{"compound": "Ag2B2SSe3", "space_group": "C2", "method": "DFT-r2SCAN", "cell volume per atom [Å³ per atom]": 18.3}
{"compound": "BeCdO2", "space_group": "P-4m2, tetragonal", "method": "r2SCAN+D3(BJ)", "calculated lowest direct bandgap [eV]": 1.433}
{"compound": "BaGaPO", "space_group": "P3m1", "method": "DFT-r2SCAN", "principal EFG component V_zz at the Ba site [×10²¹ V/m²]": 8.17, "quadrupole asymmetry parameter for barium": 0.00, "magnitude of e²qQ/h at the Ba site [MHz]": 46.6, "highest nuclear quadrupole resonance frequency of barium [MHz]": 23.3, "principal EFG component V_zz at the Ga site [×10²¹ V/m²]": -3.87, "quadrupole asymmetry parameter for gallium": 0.00}
{"compound": "Sc2GeS", "space_group": "R-3m", "system": "(10-14) surface, ending in Sc2GeS over Sc2GeS", "method": "DFT-r2SCAN", "work function [eV]": 4.01}
{"compound": "(NH4)2MoCl6", "space_group": "C2/m", "method": "r2SCAN+U+rVV10", "average Bader charge of N [e]": -1.14, "average Bader charge of H [e]": 0.49, "average Bader charge of Mo [e]": 2.01, "average Bader charge of Cl [e]": -0.62}
{"compound": "copper pyrovanadate (Cu2V2O7)", "space_group": "P-1, triclinic", "method": "DFT-r2SCAN", "root-mean-square displacement of Cu along one axis at 298 K [angstrom]": 0.095, "root-mean-square displacement of V along one axis at 298 K [angstrom]": 0.078, "root-mean-square displacement of O along one axis at 298 K [angstrom]": 0.107}
{"compound": "Al8O48UW11", "space_group": "P2, monoclinic", "method": "DFT-r2SCAN", "net magnetization [μB/atom]": 0.00}
{"compound": "CIrRu2Sc", "space_group": "P4/mmm, tetragonal", "method": "DFT-r2SCAN", "E_form [eV per atom]": -0.38}